Simulation summary

| crystal | space group | system | functional | result | lab value |
|---|---|---|---|---|---|
| Y2ScAlN | P4/mmm | - | DFT (r2SCAN) | formation energy -1.08 eV/atom | - |
| V2RhC | P63/mmc | neutral V vacancy, 32-atom cell, from the pure elements | DFT (PBEsol) | formation energy 4.06 eV | - |
| InAlCr2O6 | R3, rhombohedral | - | r2SCAN+U | gap slope with pressure 11.7 meV/GPa; calculated gap slope with log volume -2.61 eV; calculated least direct gap slope with log volume -2.64 eV; log moment slope with log volume 0.18; hydrostatic bulk modulus 222 GPa | - |
| Ba2AgGa3 | Fmmm, orthorhombic | Hf substitutional on Ba (next to 2 Ag and 10 Ga), 1 in 8 | DFT (r2SCAN) | density of states within about 0.4 eV of the Fermi level 0.464 states/eV per atom | - |
| Pu2C3-type Y2C3(110) covered by cubic FeRh(110) | - | - | r2SCAN+rVV10 | work of separation 2.55 J/m²; shortest distance across 2.13 Å; contact potential 1.99 eV | - |
| TiWSi4 | P4/nmm, tetragonal | - | DFT (PBEsol) | density of states within about 0.4 eV of the Fermi level 0.388 states/eV per atom | - |
| Ga/Si(110) Schottky junction | - | - | r2SCAN with HSE06 band edges | electron barrier 0.74 eV; hole barrier 0.38 eV | Ga on Si: Schottky barrier for electrons = 0.72 eV (C-V) |
| GdV0.25Al0.75O3 | Pnma | random alloy | hybrid DFT (HSE06) | calculated band gap 2.95 eV | - |